compound, space group, theory, result
tetragonal SrYAg, I4mm, r2SCAN, EFG V_zz (Ag) -0.61 ×10²¹ V/m²; asymmetry parameter of the electric field gradient at Ag 0.00
monoclinic BaTeSe4, C2/c, r2SCAN+rVV10, EFG V_zz (Ba) -8.15 ×10²¹ V/m²; asymmetry parameter of the electric field gradient at Ba 0.82; magnitude of C_Q(Ba) 46.5 MHz; frequency of the uppermost Ba NQR line 25.7 MHz; EFG V_zz (Te) -109 ×10²¹ V/m²; asymmetry parameter of the electric field gradient at Te 0.02